Computed values

Calculations on hexagonal CoZn₃ (P6̄m2) (double counting: fixed, bands: r2scan, kelvin: 600) with r²SCAN+DMFT at 600 K with a fixed double counting (remark: with mostly assumed scattering) yield an electronic thermal conductivity κ_e in the paramagnetic state at 600 K from DMFT of 51.9 W/m-K.